Calculated properties

According to r2SCAN, B9 N1 Sc1 (R3̄m, #166) has a states at the Fermi level of 0.085 per eV per atom.
According to r2SCAN+rVV10, a-(In₀.₅₁Ga₀.₃₂Al₀.₁₇)₂O₃ (remark: a learned potential made the glass) has a Cahill-Pohl minimum thermal conductivity at 300 K of 0.97 W/(m K), a Cahill-Pohl minimum thermal conductivity at high temperature of 1.1 W/(m K), a longitudinal speed of sound of 5.23 km/s and a transverse speed of sound of 2.67 km/s.
According to r2SCAN with HSE06 band edges, La vacancy in LaTa3O9 (P21/m) (remark: By its imaginary polar vibration the perfect crystal would distort at 0 K, and these numbers are for the undistorted form) has a transition level above valence band (-2/-3) of 1.10 eV and a transition level below conduction band (-2/-3) of 3.56 eV.
At the r2SCAN level, PdAuAl2 (P4/mmm) shows a mean Bader basin volume (Pd) of 22.0 Å³, a mean Bader basin volume (Au) of 24.5 Å³ and a mean Bader basin volume (Al) of 6.9 Å³.
At the r2SCAN level, In1 N2 Ti3 (P6₃/mmc, #194) shows a states at the Fermi level per eV per atom of its element (In 5s) of 0.007, a states at the Fermi level per eV per atom of its element (In 5p) of 0.089, a states at the Fermi level per eV per atom of its element (Ti 3d) of 0.95 and a states at the Fermi level per eV per atom of its element (N 2p) of 0.11.
According to PET-OMat-S (machine-learned potential), Y2S2Te (P-3m1) has a shear modulus (Hill average) of 21.75 GPa, a Young's modulus (Hill average) of 58.10 GPa, an elastic constant C11 of 84.95 GPa, an elastic constant C12 of 51.91 GPa, an elastic constant C13 of 43.19 GPa and an elastic constant C33 of 84.32 GPa.
According to r2SCAN, Ca1 Pt8 Sc3 (R3m, #160) has a reflectance (450 nm) of 64 %, a reflectance (550 nm) of 63 %, a reflectance (633 nm) of 62 % and a reflectance (650 nm) of 62 %.
As measured, MgCu2 (Fd-3m) has a bulk modulus of 88.8 GPa (single crystal, 200 K, adiabatic, from single-crystal elastic constants). At the PET-OMat, Reuss's bound at 300 K, on a structure that the potential relaxed and DFT didn't level, C15 MgCu₂ shows a bulk modulus of 84 GPa.
At the r2SCAN+rVV10 level, In1 Se3 Si1 (C2/m, #12) shows a mean electron mass of 0.32 m_e.
At the r2SCAN+rVV10 with HSE06 band edges level, La incorporated on the Hg sublattice (La_Hg) in Cd2 Hg1 Mg1 S4 (I4̄2m, #121) (in the growth that favours it most) shows a formation energy with Fermi level at valence band top (charge +1) of -0.03 eV, a formation energy with Fermi level at valence band top (charge 0) of 2.16 eV and a formation energy with Fermi level at valence band top (charge -1) of 4.62 eV.
According to r2SCAN+U, Ca7 Mn5 O24 Sr1 Ti3 (Cm, #8) has an other spins edge below the valence band top of 0.06 eV and an other spins edge above the conduction band bottom of 0.23 eV.
At the r2SCAN level, P incorporated on the Si sublattice complexed with B incorporated on the Si sublattice (P_Si–B_Si) in beta-Si₃N₄ (remark: some electrons of B_Si–P_Si(-4) may be the host's own; B_Si–P_Si(-4) may not be converged) shows a metastable transition level above valence band (-3/-4) of 5.02 eV.
According to G0W0@r2SCAN (with r2SCAN's spin-orbit coupling added), Cd3 Se1 Te2 (Cc, #9) has a calculated excess of the least direct gap over the band gap by G0W0 with spin-orbit coupling of 0.00 eV.
According to r2SCAN, Cd1 Cu2 Ge1 S3 Te1 (Cm, #8) has a density of 5.11 g/cm³, an energy above competing phases of 41 meV/atom and a cohesive energy of 3.40 eV/atom.
According to r2SCAN, As1 Co1 Fe1 (F4̄3m, #216) has a net moment of 1.33 μB/atom.
At the r2SCAN level, a TaNi₂/ZnO(0001̄) stack shows an interface energy of -0.69 J/m².
At the r2SCAN level, O6 Sb2 Ti1 Zn1 (Pm, #6) shows an energy above hull of 81 meV/atom, a cohesive energy of 4.79 eV/atom, a density of 5.38 g/cm³ and a formation energy with spin-orbit coupling of -1.949 eV/atom.
According to AM05, Au3 Ta1 (P4/mmm, #123) has a density of states within about 0.2 eV of the Fermi level of 0.549 states/eV per atom and a mean Fermi velocity of 6.446 10⁵ m/s.
At the r2SCAN+rVV10 shifted to the HSE06 gap level, In1 P1 S4 (P2₁/c, #14) shows an onset of direct absorption at 1 per μm of 3.47 eV, a calculated onset above band gap of 0.58 eV, an onset of direct absorption at 10 per μm of 4.04 eV, a direct absorption at 589 nm of 0.00 per μm and an efficiency of an ideal solar cell 0.5 μm thick by direct absorption of 1.4 %.
At the r2SCAN+rVV10 level, Cs4 Se6 Si1 Sn1 (Cm, #8) shows a field gradient Vzz (Sn) of -12.3 ×10²¹ V/m², a field gradient's asymmetry (Sn) of 0.83, a field gradient Vzz (Si) of -3.31 ×10²¹ V/m² and a field gradient's asymmetry (Si) of 0.75.
At the r2SCAN level, Pd5SnP (P4/mmm) (remark: metallic, and in good metals electrons carry most of the heat) shows an electronic thermal conductivity by Wiedemann Franz at 300 K of 36 W/(m K), a bulk over shear modulus of 3.89, a longitudinal sound speed of 4.71 km/s, a transverse sound speed of 2.06 km/s, a mean sound speed of 2.33 km/s, a Debye temperature of 277 K and a minimum lattice thermal conductivity of 0.79 W/(m K).
According to LDA, Cd1 S4 Se1 Zn4 (I4̄m2, #119) has a shear modulus (Hill average) of 30.90 GPa, a Young's modulus (Hill average) of 81.95 GPa, an elastic constant C11 of 127.7 GPa, an elastic constant C12 of 40.28 GPa and an elastic constant C13 of 66.19 GPa.
At the PBEsol level, Cs2KMoBr6 (Fm-3m) shows a volume of 35.7 Å³/atom.
According to r2SCAN shifted to the HSE06 gap, Ca6Si2NF (Fm-3m) has a direct absorption at 589 nm of 25 per μm and an efficiency of an ideal solar cell 0.5 μm thick by direct absorption of 22.1 %.
At the r2SCAN+rVV10 level, I4/mmm Ba4As2O(001) on I-42d SiO2(001), fit 3 shows a shortest distance across of 2.30 Å and an interface dipole of -2.35 eV.
According to r2SCAN, MnPd5In4 (P4/mmm) has a bulk modulus of 134 GPa.
According to r2SCAN, Au6 Sb1 Sn2 (C2/m, #12) has a reflectance (450 nm) of 71 %, a reflectance (550 nm) of 73 %, a reflectance (633 nm) of 72 % and a reflectance (650 nm) of 73 %.
According to PET-OMat-S (machine-learned potential), Ge2 Pb1 Si1 (C2/m, #12) (+3% uniaxial strain along [010], other dimensions held) has a lowest optical phonon at the zone centre (negative if imaginary) of 29.61 cm⁻¹.
At the r2SCAN+U+rVV10 level, CoThCl6 (C2/c) shows a density of 4.21 g/cm³ and an energy above competing phases of 10 meV/atom.
According to r2SCAN, CaPdAlSi2 (I-4m2) has a unscreened plasma energy of free electrons of 4.57 eV, a least unscreened plasma energy over polarisations of 4.01 eV, a lowest plasmon of 16.05 eV, a sunlight absorbed by an opaque piece of 51 %, a daylight through a 10 nm film of 29 % and a width of hyperbolic range of 0.00 eV.
According to r2SCAN+U, Ba1 Mn4 O8 (I4/m, #87) has a states at the Fermi level of 0.17 per eV per atom.
At the r2SCAN level, Au1 Ge1 La1 Sr1 (F4̄3m, #216) shows a mean Bader charge (Sr) of 1.35 e, a mean Bader charge (La) of 1.50 e, a mean Bader charge (Au) of -1.25 e and a mean Bader charge (Ge) of -1.60 e.